La3SnO (space group Pm-3m, no. 221)
functional: PBEsol + spin-orbit coupling
superconducting gap parameter Δ: 0.34 meV
relative spread of the superconducting gap: 34 %
London penetration length: 53 nm
superconducting coherence length: 190 nm
renormalized Sommerfeld coefficient γ_0(1 + λ_ep): 17 mJ/(K² mol of formula units)
density of states at the Fermi level for both spins: 0.89 per eV per atom

LuZnSn2 (space group P4/nmm, no. 129)
functional: DFT (r2SCAN)
superconducting gap parameter Δ: 0.21 meV
relative spread of the superconducting gap: 44 %
London penetration length: 46 nm
superconducting coherence length: 510 nm
renormalized Sommerfeld coefficient γ_0(1 + λ_ep): 5.7 mJ/(K² mol of formula units)
density of states at the Fermi level for both spins: 0.36 per eV per atom